Computed values

## cubic GaTi$_6$Sb (Pm$\bar{3}$)
r²SCAN results
volume: 17.0 Å³/atom

## orthorhombic InSc$_2$N$_2$ (Pmmn)
r²SCAN results
volume: 14.4 Å³/atom